First-principles data

crystal  space group  theory  result
Zr2O  P42/mnm, #136  DFT-PBEsol  volume of the unit cell 93.55 Å³; number of atoms in the cell 6
Mg6SSe5  Cm, #8  PET-MAD-S 1.6 (machine-learned potential)  volume of the conventional unit cell 617.8 Å³; number of formula units Z 2; volume per atom 25.74 Å³